Compound  Theory  Remark  Harmonic heat capacity (500 K) [J/(g K)]  Harmonic heat capacity (600 K) [J/(g K)]
amorphous Si₀.₄₇C₀.₅₃ (2.746 g/cc)  r2SCAN+rVV10  a learned potential made the glass  1.03  1.09